DFT results

- BaBi$_2$F$_8$ (barium bismuth fluoride) (No. 12), (100) surface, terminated by 2 F, with F beneath, from the bulk band edges: r2SCAN surface electron affinity 2.66 eV
- Cu$_3$In$_2$GaSe$_6$ (copper indium gallium selenide) (No. 5): r2SCAN elastic constant (C11) 104 GPa, elastic constant (C12) 53.4 GPa, elastic constant (C13) 32.6 GPa, elastic constant (C22) 85.3 GPa, elastic constant (C23) 53.7 GPa, elastic constant (C33) 105 GPa
- Mg2TeS (P3m1), Dy on Mg's site, site 1a at 0 0 0: HSE06 (remark: further charges may be stable; 4f levels left out) transition level above valence band (+1/0) 2.33 eV, transition level below conduction band (+1/0) 0.07 eV
- intermetallic Sc$_3$Fe (No. 62): r2SCAN net magnetic moment 0.00 μB/atom
- BaInNbO5 (C2/c), (100) surface, ending in O over O and BaInNbO: r2SCAN filled surface states above valence top 0.51 eV, tensile surface stress averaged over directions 0.9 N/m
- Sr$_2$CrCl$_6$ (strontium chromium chloride) (No. 14): r²SCAN+U+rVV10 magnetisation 0.21 T
- SrLaAuTe3 (P21/m): r²SCAN+rVV10 quadrupole coupling size (La) 11.5 MHz, highest NQR line (La) 2.44 MHz
- Y6PdBr10 (P-1): r²SCAN+rVV10 mean on site force constant (Y) 121 N/m, mean on site force constant (Pd) 207 N/m, mean on site force constant (Br) 54 N/m
- Ca$_2$(SO$_4$)(OH)$_2$ (No. 15): r2SCAN electron mass (at 19° from a) 0.53 m_e, electron mass (at 19° from the normal to the ab plane) 0.54 m_e, electron mass (along b) 0.56 m_e
- intermetallic MnRh$_3$In$_2$ (No. 164): r2SCAN electrons per atom (filled shells, Mn 3d) 5.4, band centre from the Fermi level (filled shells, Mn 3d) -2.93 eV, electrons per atom (filled shells, Rh 4d) 8.5, band centre from the Fermi level (filled shells, Rh 4d) -2.33 eV, electrons per atom (filled shells, In 5s) 1.1, band centre from the Fermi level (filled shells, In 5s) -6.64 eV
- CoNi$_2$B (cobalt nickel boride) (No. 63): r²SCAN with spin–orbit coupling orbital moments (spins along b, Co) 0.068 μB, orbital moments (spins along b, Ni) 0.006 μB, orbital moments (spins along a, Co) 0.071 μB
- La$_6$Ge$_2$Se$_3$S (No. 12): r²SCAN+rVV10 absorption of a small sphere in water (400 to 700 nm) 16 μm²/μm³, absorption of a small sphere in water (700 to 1350 nm) 10 μm²/μm³